Computed values

r2SCAN+rVV10 predicts that defect chalcopyrite CdGa2Te4 has a tellurium release energy referenced to solid Te of 0.40 eV per Te atom and a weight loss as tellurium in the first decomposition step of 16.7 %.

r2SCAN+rVV10 and r2SCAN predicts that ordered SrSe0.8S0.2 (I4/mmm) has a valence-band Fröhlich constant of 2.19, a polaronic binding energy of a hole of 62 meV, a polaron effective mass mp* (holes) of 1.1 m_e and an average ħω_LO of 27 meV.

HSE predicts that RbRuS2 (C2/c) (under 3 GPa pressure) has a computed energy band gap of 0.0 eV.

r²SCAN gives Ti3TaGa2C2 (P3m1) a reflectance at 450 nm of 49 %, a reflectance at 550 nm of 47 %, a reflectance at 633 nm of 50 % and a reflectance at 650 nm of 50 %.